Calculated properties

Calculations on Mg3B7O13Cl (F-43c) with r²SCAN yield a formation energy per atom of -2.71 eV per atom. With r²SCAN, we obtain for Sr2Ag12In5 (R-3m) an absorption cross section per particle volume (C_abs/V) for a small sphere immersed in water, 400 to 700 nm of 22 μm²/μm³ and an absorption cross section per particle volume (C_abs/V) for a small sphere immersed in water, 700 to 1350 nm of 2.5 μm²/μm³. With r²SCAN, we obtain for AlPaVO6 (#149) a cell volume per atom of 11.2 Å3/atom. Calculations on La5PdSe4 (#139) with r2SCAN+rVV10 yield a wavelength of the reflectance dip of 410 nm and a reflectivity at the bottom of the spectral dip of 21 %. With r²SCAN, we obtain for MoCr2Ir5 (#42) a bare plasma frequency ωpl of 3.40 eV, an rms electron group velocity at EF of 3.48 ×10⁵ m/s, a ρλ of 16.1 ×10⁻¹⁶ Ω m², a minimum plasma frequency of 3.18 eV, a largest intraband plasma frequency of 3.65 eV and a ρλ product along the best axis of 14.1 ×10⁻¹⁶ Ω m². Calculations on a Ga0.125In0.875As/AlSb0.5As0.5 heterostructure, coherently strained to (001)-oriented In0.375Al0.625As with HSE06 + SOC yield a ΔEc (AlSb0.5As0.5 relative to Ga0.125In0.875As) of 0.984 eV, a ΔEv (Ga0.125In0.875As relative to AlSb0.5As0.5) of 0.114 eV, a calculated bandgap of Ga0.125In0.875As of 0.376 eV and a calculated bandgap of AlSb0.5As0.5 of 1.47 eV. Calculations on the (110) surface of In2GeSe4 (C2/m) (ending in half a plane of Ge over Se, from the bulk band edges) with r2SCAN+rVV10 yield a valence band maximum below the vacuum level of 5.01 eV. Calculations on ScCuZnAl (#216) with r2SCAN+rVV10 yield an electronic density of states near the Fermi level (within about 0.2 eV) of 0.265 states/eV per atom and an average Fermi velocity of 8.708 10⁵ m/s.